DFT results

| Crystal | Space group | Theory | Width of the energy range where the principal components of Re ε differ in sign [eV] | Average interband contribution to Im(ε) in the 800–2500 nm range |
|---|---|---|---|---|
| AgAl2 | P3m1 | r2SCAN | 0.00 | 88 |
| SrRhCuGe2 | I-4m2 | r2SCAN | 0.00 | 23 |
| AlPdZr | P6_3/mmc | r2SCAN | 0.00 | 35 |
| CaMgGa | Pmmn | r2SCAN | 0.45 | 25 |
| SrLaCo2Si2 | P4mm | r2SCAN | 0.00 | 29 |
| La3N6NbY2 | C2/m | r2SCAN | 0.00 | 6.3 |
| AuCu2Ga | Pmmn | r2SCAN | 0.00 | 29 |
| Pt2RhTe6 | P-31m | r2SCAN+rVV10 | 0.00 | 31 |